compound	symmetry	case	observed	method	remark	result
Nb3O24P6Ti	P1	-	-	r2SCAN+U	-	mean Bader charge (Ti) 2.24 e; mean Bader charge (Nb) 3.03 e; mean Bader charge (P) 3.92 e; mean Bader charge (O) -1.45 e
Au5MgSb	P4/mmm	-	-	r2SCAN	-	colour CIELAB (L*) 89; colour CIELAB (a*) 2; colour CIELAB (b*) 6; colour CIELAB (C*) 7
Co2Gd2In	Cmmm	-	-	r2SCAN	-	bulk modulus 71 GPa
BiNaSe2	R-3m	-	BiNaSe2 (NaCl type, disordered cations, Fm-3m): density 6.4 g/cm³ (powder, pycnometer)	r2SCAN	-	lattice constant a 4.199 Å; lattice constant c 21.15 Å; density 6.015 g/cm³; mean distance to the nearest neighbour 2.977 Å
NaYb(CO3)2	Pmc21	-	-	r2SCAN	-	sizes of spin moments (with spin-orbit coupling, Yb) 0.78 μB
BeSe2Zn	I-42d	Al(Be) defect	-	r2SCAN with HSE06 band edges	-	zero phonon line (hole capture at charge -1) 2.74 eV; relaxation energy (hole capture at charge -1) 1.00 eV; mean phonon energy (hole capture at charge -1) 26 meV; lower bound on the Huang Rhys factor (hole capture at charge -1) 38.0; classical barrier to nonradiative capture (hole capture at charge -1) 0.77 eV; emission peak if radiative (hole capture at charge -1) 1.75 eV
ordered Ge0.25Si0.75O2	P3221	-	-	Boltzmann equation in r2SCAN	-	share of the lattice thermal conductivity that is tunnelling between modes at 300 K by the Boltzmann equation in r2SCAN 14.00 %; ratio of the best direction's lattice thermal conductivity to the worst's at 300 K by the Boltzmann equation in r2SCAN 2.25; lattice thermal conductivity in its worst direction at 300 K by the Boltzmann equation in r2SCAN 3.08 W/(m K); mean width of the phonons, as a share of their frequency, at 300 K by the Boltzmann equation in r2SCAN 1.70 %; mean lattice thermal conductivity in r2SCAN at 300 K 4.36 W/(m K)
MgMnO12V5	P1	-	-	r2SCAN+U	-	effective density of valence states at 300 K 2.8e+20 per cm³; distance to the next valence band of its spin 0.39 eV; distance to the valence top of the other spin 2.59 eV
O8Rb3V3	P-3m1	-	-	r2SCAN+U	-	hole mass (in the ab plane) 3.4 m_e
PbCPH6Cl3	Pm	-	-	r2SCAN shifted to the HSE06 gap+SOC	-	calculated onset above band gap 0.11 eV; onset of direct absorption at 10 per μm 3.31 eV; direct absorption at 589 nm 1.1 per μm; efficiency of an ideal solar cell 0.5 μm thick by direct absorption 19.0 %
AlIn3N5Sc	R3m	-	-	PET-MAD-S 1.6 (machine-learned potential)	-	lowest optical phonon at the zone centre (negative if imaginary) 55.50 cm⁻¹
Br5FTl2Zr	I4mm	-	-	r2SCAN+rVV10	-	mean Bader charge (Tl) 0.77 e; mean Bader charge (Zr) 2.40 e; mean Bader charge (Br) -0.64 e; mean Bader charge (F) -0.72 e
Al5InO18Y6	Cm	-	-	r2SCAN	-	highest zone-centre vibration of the computed cell 825.8 cm⁻¹; energy of mixing from YInO3 and YAlO3 in the P63cm structure -1.762 meV/atom
CaGeO6Se	P312	-	-	r2SCAN	signs depend on the cell's orientation	piezoelectric stress coefficient (e14) -0.06 C/m²; piezoelectric stress coefficient (e22) 0.15 C/m²
Pt2ScSn2	P21/m	-	-	r2SCAN	-	electrons per atom (filled shells, Sc 3d) 1.8; band centre from the Fermi level (filled shells, Sc 3d) -2.77 eV; electrons per atom (filled shells, Pt 5d) 9.0; band centre from the Fermi level (filled shells, Pt 5d) -3.86 eV; electrons per atom (filled shells, Sn 5s) 1.4; band centre from the Fermi level (filled shells, Sn 5s) -7.87 eV
Ba5Ir2O10	C2221	-	-	PBEsol+U	signs depend on the cell's orientation	piezoelectric stress coefficient (e14) 0.07 C/m²; piezoelectric stress coefficient (e25) 0.04 C/m²; piezoelectric stress coefficient (e36) 0.10 C/m²
NaNpS4Tl2	P2/m	-	-	r2SCAN+rVV10	-	electrons per atom (filled shells, Tl 6s) 1.8; band centre from the valence band top (filled shells, Tl 6s) -4.28 eV; electrons per atom (filled shells, Tl 6p) 0.9; electrons per atom (filled shells, Np 6d) 2.5; electrons per atom (filled shells, Np 5f) 3.9; band centre from the valence band top (filled shells, Np 5f) -1.19 eV
BNi4Yb	P6/mmm	-	-	r2SCAN	-	nearest neighbours (Ni–B) 2.01 Å; nearest neighbours (Ni–Ni) 2.45 Å; nearest neighbours (Yb–Ni) 2.85 Å
K3Sr2PtO6	C2/m	-	-	r2SCAN shifted to the HSE06 gap	-	refractive index at long wavelengths 2.43; electronic permittivity 5.88; refractive index at 589 nm 1.64; birefringence at long wavelengths 0.787; birefringence at 589 nm 0.665; onset of direct absorption at 1 per μm 1.27 eV
CuNpTe3Tl	Cmcm	-	-	r2SCAN+rVV10	-	calculated band gap 0.60 eV
Bi2MgO6	P-31m	-	-	r2SCAN	-	net moment 0.00 μB/atom
AlZnZr2	Cmmm	-	-	r2SCAN	-	wavelength (dip in reflectance) 470 nm; reflectance (dip in reflectance) 45 %
Bi2MnO8Ru	Cmmm	-	-	r2SCAN+U	may be too low, without LO-TO splitting	highest phonon frequency 668 cm-1
Hf2Se3	P21/m	-	-	r2SCAN	-	elastic constant (C11) 85.3 GPa; elastic constant (C12) 24.9 GPa; elastic constant (C13) 47.0 GPa; elastic constant (C22) 119 GPa; elastic constant (C23) 50.0 GPa; elastic constant (C33) 119 GPa
Al2GaPd6	P42/mnm	-	-	r2SCAN	-	interband ε2 (3 eV) 8.8; interband ε2 (5 eV) 5.4
NbPt4Zn3	P4/mmm	-	-	r2SCAN	-	interband ε2 (3 eV) 13; interband ε2 (5 eV) 8.5
InLaMg2	F-43m	-	-	r2SCAN	-	nearest neighbours (La–In) 3.24 Å; nearest neighbours (Mg–Mg) 3.24 Å
CdSSeSn	P2/m	-	-	mBJ	-	median energy of the optical transitions 3.635 eV
IrTi3	Immm	-	-	r2SCAN	-	interband ε2 (0.5 eV) 59; interband ε2 (0.75 eV) 34; interband ε2 (1 eV) 35; interband ε2 (1.25 eV) 41; interband ε2 (1.5 eV) 37; interband ε2 (2 eV) 28
ilmenite-type GeMnO3	-	-	GeMnO3 (orthopyroxene (enstatite type), Pbca): density 4.777 g/cm³ (X-ray lattice constants)	r2SCAN+U	-	density 5.57 g/cm³; energy above competing phases -11 meV/atom
Ag2CdSSiTe3	Cm	-	-	r2SCAN+SOC	The undoped crystal's own electrons and holes change the coefficient by 10 μV/K or more up to 10¹⁹ per cm³ at 900 K, and the second set's often at heavier doping and lower temperature too. Those values hang on the gap, and on giving electrons and holes the same relaxation time. r2SCAN usually makes a gap too narrow. HSE06 gives these bands a gap of 1.13 eV	undoped conductivity over relaxation time (600 K) 0.0042 ×10¹⁸ per Ω m s; undoped conductivity over relaxation time (900 K) 0.079 ×10¹⁸ per Ω m s
Co13Ga3	Amm2	-	-	r2SCAN	-	elastic constant (C44) 145 GPa; elastic constant (C55) 125 GPa; elastic constant (C66) 137 GPa